We ran PBEsol on CaCdC2O6 (R-3) and found that its ρ is 3.831 g/cm³, its ⟨d_NN⟩ is 1.498 Å, its lattice parameter a is 4.977 Å, its length of lattice vector c is 16.52 Å, its average distance from Ca to its 6 nearest neighbors is 2.339 Å and its average distance from Cd to its 6 nearest neighbors is 2.305 Å.
We ran PBE on Na3U2Sb3 (P63/mcm) and found that its mean atomic volume is 28.9 A^3/atom.
We ran r2SCAN on CuAuI2 (P3121) and found that its ρ is 6.82 g/cm³ and its crystal binding energy relative to isolated atoms is 2.58 eV atom⁻¹.
When BaAg2P4 (Fddd) is calculated with r2SCAN, the bulk modulus is 40 GPa.